Computed values

| Crystal | Symmetry | Functional | Result |
|---|---|---|---|
| Li4PbCoO6 | C2, No. 5 | r2SCAN+U | unit cell volume 229.0 Å³; number of atoms in the cell 24 |
| Ca4GeTe4S | I4, No. 79 | GGA-PBEsol | conventional cell volume 581.0 Å³; number of atoms in the cell 20 |
| LaZnSn | P63/mmc | r²SCAN | cell volume V 315.1 Å³; number of atoms in the cell 12 |
| Pb2Si3Ge5 | C2, No. 5 | PET-MAD-S 1.6 (machine-learned potential) | unit cell volume 499.6 Å³; number of formula units Z 2 |
| SiO2 | Ima2 | PET-MAD-S 1.6 (machine-learned potential) | volume of the conventional unit cell (24 atoms) 426.4 Å³ |
| TiPt5 | Cmmm, No. 65 | r²SCAN | cell volume (Z = 2) 181.8 Å³ |
| pyrite-type PtSb2 | Pa-3, No. 205 | GGA-PBEsol | unit cell volume (12 atoms) 269.8 Å³; volume per atom 22.49 Å³ |
| B2 PdAl | Pm-3m, No. 221 | r2SCANh | volume of the conventional unit cell 28.22 Å³; number of atoms in the cell 2; volume per atom 14.11 Å³ |